Computed values

r2SCAN+U run on Cu3HoMn4O12 in #204 finished: Mn-site field-gradient asymmetry parameter = 0.00, Mn NQCC (absolute value) = 10.7 MHz, frequency of the uppermost Mn NQR line = 3.22 MHz, EFG tensor eigenvalue Vzz for O = -7.88 ×10²¹ V/m², O-site field-gradient asymmetry parameter = 0.88, O NQCC (absolute value) = 4.88 MHz
r²SCAN run on EuIr3Ge7 in R-3c finished: Eu-site field-gradient asymmetry parameter = 0.00
r2SCAN+rVV10 run on Br12CaCd3Rb4 in #229 finished: Cd-site field-gradient asymmetry parameter = 0.00
r²SCAN run on Ir5TaW4 in #123 finished: Ta-site field-gradient asymmetry parameter = 0.00